Simulation summary

| formula | symmetry | functional | remark | result |
|---|---|---|---|---|
| CuAuAl2S4 | No. 82 | r²SCAN | - | volume of the conventional unit cell (Z = 2) 312.8 Å³ |
| BaMgZn2Ge2 | No. 12 | r²SCAN | - | volume of the conventional unit cell 263.4 Å³; number of formula units Z 2 |
| TiSn | No. 62 | PBEsol | - | volume of the conventional unit cell (Z = 4) 157.3 Å³ |
| perovskite YCrO3 | - | r²SCAN | - | volume of the conventional unit cell (20 atoms) 218.6 Å³; volume per atom 10.93 Å³ |
| Ba5AgIn4 | No. 123 | r²SCAN | - | volume of the conventional unit cell 378.3 Å³; number of formula units Z 1 |
| B1 ErSb | - | PBE | - | volume of the conventional unit cell 243.5 Å³; number of formula units Z 4 |
| TiTaCd2 | No. 123 | HSE06 | doubtful: the cell isn't fully relaxed | volume of the conventional unit cell 75.08 Å³; number of atoms in the cell 4; volume per atom 18.77 Å³ |
| ZnI2 | No. 166 | optB88-vdW | - | volume of the conventional unit cell (hexagonal axes) 603.2 Å³; number of formula units Z 6 |
| Co6AlGe | No. 123 | r²SCAN | - | volume of the conventional unit cell (Z = 1) 92.56 Å³ |
| CaFeO2Cl | No. 12 | r2SCAN+U | - | volume of the conventional unit cell (20 atoms) 326.4 Å³ |
| Cs6Tl4Ca5Br20 | No. 1 | r2SCAN+rVV10 | - | volume of the conventional unit cell (Z = 1) 1363 Å³; volume per atom 38.94 Å³ |
| olivine MgMnSiO4 | - | r2SCAN+U | - | volume of the conventional unit cell 309.7 Å³; number of formula units Z 4 |
| Rb2MgCoF6 | No. 123 | r2SCAN+U | - | volume of the conventional unit cell (Z = 1) 137.1 Å³; volume per atom 13.71 Å³ |
| Tl2CuCl2Br2 | No. 139 | MACE-MPA-0 (machine-learned potential) | - | volume of the conventional unit cell 410.6 Å³; number of atoms in the cell 14; volume per atom 29.33 Å³ |
| CoAl3O6 | No. 146 | r²SCAN | - | volume of the conventional unit cell (hexagonal axes) 255.0 Å³; number of atoms in the cell 30 |
| ZrNbO4 | No. 18 | r²SCAN | - | volume of the conventional unit cell (Z = 2) 146.9 Å³ |